Simulation summary

HSE06+SOC run on ordered AgInTe0.5S1.5 (space group C2) finished: undoped conductivity over relaxation time (best conducting, 900 K) = 0.0020 ×10¹⁸ per Ω m s, undoped conductivity over relaxation time (second, 900 K) = 0.0019 ×10¹⁸ per Ω m s, undoped conductivity over relaxation time (third, 900 K) = 0.0018 ×10¹⁸ per Ω m s
r²SCAN+SOC run on Ag2HgGeSe3S (space group Cm) (remark: The undoped crystal's own electrons and holes change the coefficient by 10 μV/K or more up to 10¹⁹ per cm³ at 600 K and up to 10²⁰ at 900 K, and the second set's often at heavier doping and lower temperature too. Those values, of which some even have their sign reversed, hang on the gap, and on giving electrons and holes the same relaxation time. r2SCAN usually makes a gap too narrow. HSE06 gives these bands a gap of 0.82 eV) finished: undoped conductivity over relaxation time (best conducting, 300 K) = 0.0043 ×10¹⁸ per Ω m s, undoped conductivity over relaxation time (best conducting, 600 K) = 0.26 ×10¹⁸ per Ω m s, undoped conductivity over relaxation time (best conducting, 900 K) = 1.3 ×10¹⁸ per Ω m s, undoped conductivity over relaxation time (second, 300 K) = 0.0026 ×10¹⁸ per Ω m s, undoped conductivity over relaxation time (second, 600 K) = 0.17 ×10¹⁸ per Ω m s, undoped conductivity over relaxation time (second, 900 K) = 0.84 ×10¹⁸ per Ω m s
r²SCAN+SOC run on CdGaSbSe (space group R3m) (remark: The undoped crystal's own electrons and holes change the coefficient by 10 μV/K or more up to 10¹⁸ per cm³ at 600 K and up to 10¹⁸ at 900 K, and the second set's often at heavier doping and lower temperature too. Those values hang on the gap, and on giving electrons and holes the same relaxation time. r2SCAN usually makes a gap too narrow. HSE06 gives these bands a gap of 0.74 eV) finished: undoped conductivity over relaxation time (a, 300 K) = 0.00015 ×10¹⁸ per Ω m s, undoped conductivity over relaxation time (a, 600 K) = 0.028 ×10¹⁸ per Ω m s, undoped conductivity over relaxation time (a, 900 K) = 0.20 ×10¹⁸ per Ω m s, undoped conductivity over relaxation time (c, 300 K) = 8.8e-05 ×10¹⁸ per Ω m s, undoped conductivity over relaxation time (c, 600 K) = 0.020 ×10¹⁸ per Ω m s, undoped conductivity over relaxation time (c, 900 K) = 0.17 ×10¹⁸ per Ω m s
r²SCAN+SOC run on LaSe2 (space group P21/c) (remark: The undoped crystal's own electrons and holes change the coefficient by 10 μV/K or more up to 10¹⁸ per cm³ at 600 K and up to 10¹⁹ at 900 K, and the second set's often at heavier doping and lower temperature too. Those values hang on the gap, and on giving electrons and holes the same relaxation time. r2SCAN usually makes a gap too narrow. HSE06 gives these bands a gap of 0.66 eV) finished: undoped conductivity over relaxation time (300 K) = 0.00042 ×10¹⁸ per Ω m s, undoped conductivity over relaxation time (600 K) = 0.10 ×10¹⁸ per Ω m s, undoped conductivity over relaxation time (900 K) = 0.77 ×10¹⁸ per Ω m s